DFT results

Calculations on EuAg2GeSe4 in I222 with r2SCAN+rVV10 yield a valence-band separation E_v1 − E_v2 within the VBM spin channel of 0.09 eV.
Calculations on a film of TiSi2(001) (Fddd) on CaGa2As2(10-14) (R-3m) with r2SCAN+rVV10 yield a shortest film–substrate distance of 2.48 Å and a dipole potential step across the interface of 0.21 eV.
With PET-OMat-S (machine-learned potential), we obtain for CdHgZn2S4 in P1 a transverse elastic wave velocity in the polycrystal of 2.150 km s⁻¹ and a Debye temperature derived from elastic moduli of 251.4 K.
With r2SCAN, we obtain for PbPtS in P2_13 a B_0 of 111 GPa.
With r2SCAN, we obtain for RbCuZrS3 in Cmcm a shear modulus G of 28.8 GPa, a Young modulus of 70.8 GPa, a Poisson ratio of 0.23, a ρ_calc of 4.09 g cm⁻³, an inverse volume compressibility of 39.9 GPa and a universal anisotropy index A^U of 1.4.
Calculations on Li5La5Si4N12 in P-4b2 with r2SCAN yield a computed bandgap of 2.87 eV.
Calculations on Hg16Cd15MoO16Se16 in P1 with r2SCAN yield an E_f of -0.63 eV per atom.
With r2SCAN, we obtain for HfIrCu in Cmcm a lowest q = 0 optical phonon frequency ν_opt (minus sign if imaginary) of 86.41 cm-1.
With r2SCAN, we obtain for La2NiPt3In2 in P3m1 an Im ε_inter at ħω = 0.5 eV of 91, an Im ε_inter at ħω = 0.75 eV of 43, an Im ε_inter at ħω = 1 eV of 24, an Im ε_inter at ħω = 1.25 eV of 18, an Im ε_inter at ħω = 1.5 eV of 15 and an Im ε_inter at ħω = 2 eV of 12.
Calculations on amorphous In91Si9 oxide with r2SCAN+rVV10 (remark: a learned potential made the glass) yield a constant-volume specific heat (harmonic approximation, 500 K) of 0.433 kJ/(kg K) and a constant-volume specific heat (harmonic approximation, 600 K) of 0.447 kJ/(kg K).
With r2SCAN, we obtain for Mn6CoRh in P4/mmm an E_f of -0.20 eV per atom.
With r2SCAN, we obtain for LiCaAlN2 in P2_1/c a per-axis rms displacement of Li atoms from equilibrium at 0 K of 0.078 Å, a per-axis rms displacement of Ca atoms from equilibrium at 0 K of 0.046 Å, a per-axis rms displacement of Al atoms from equilibrium at 0 K of 0.043 Å and a per-axis rms displacement of N atoms from equilibrium at 0 K of 0.053 Å.